WTa (Cmmm)
functional: PBEsol with spin–orbit coupling
superconducting Tc for a Coulomb pseudopotential of 0.10: 0.50 K
superconducting Tc for a Coulomb pseudopotential of 0.16: 0.00 K

YAg (Pm-3m)
functional: r2SCAN
superconducting Tc for a Coulomb pseudopotential of 0.10: 0.16 K
superconducting Tc for a Coulomb pseudopotential of 0.16: 0.00 K